First-principles data

We ran r2SCAN meta-GGA on Ca3Si4 (Immm) and found that its unscreened Drude plasma energy is 3.53 eV, its smallest eigenvalue of the unscreened plasma frequency tensor is 2.76 eV, its lowest volume plasmon energy Ep is 13.62 eV, its solar absorptance of an opaque sample is 56 %, its T_vis of a 10 nm film is 55 % and its spectral extent of optical hyperbolicity is 0.00 eV. We ran MACE-MPA-0 (machine-learned potential) on GaAu2Sb (R3m) and found that its lowest q = 0 optical phonon frequency ν_opt (minus sign if imaginary) is 49.63 1/cm. We ran r²SCAN+D3(BJ) on VSeS (Pm) (on the lattice of TaSeS) and found that its average nearest-neighbor distance ⟨dNN⟩ is 2.407 Å and its average V-site bond length (6 nearest neighbors) is 2.458 Å. We ran r2SCAN meta-GGA on Al4Rh5Mg (P4/mmm) and found that its compression modulus is 190 GPa. We ran r2SCAN meta-GGA on Mg3Ni2Ag (P4/mmm) and found that its compression modulus is 84 GPa. When Ca3BiTe (Cmce) is calculated with r²SCAN+rVV10, the electron DOS effective mass is 1.1 m_e, the conduction-band effective DOS at 300 K is 3.1e+19 cm⁻³, the gap to the next-higher conduction band is 0.00 eV, the hole effective mass mh* is 0.86 m_e, the density-of-states mass md* for holes is 0.81 m_e and the hole effective density of states (Nv) at 300 K is 1.8e+19 cm⁻³. When Ba2Co5P4 (C2/m) is calculated with r2SCAN meta-GGA, the elastic stiffness C46 is -9.7 GPa. We ran r²SCAN and r²SCAN+rVV10 on TaTl3S4 (I-43m) (remark: signs depend on the cell's orientation) and found that its lattice-mediated part of the Pockels coefficient r41 is 1.01 pm/V.